PBEsol predicts that Ta2Si (I4/mcm) has a unit cell volume (Z = 4) of 190.0 Å³.
r²SCAN gives TiCuSn (P6_3mc) a unit cell volume (6 atoms) of 100.7 Å³.
HSE06+D3 predicts that Sn2MoO4 (P21/c) has a unit cell volume (56 atoms) of 835.5 Å³.
r²SCAN gives Al3Ni4 (I4/mmm) a unit cell volume of 165.9 Å³ and a number of formula units Z of 2.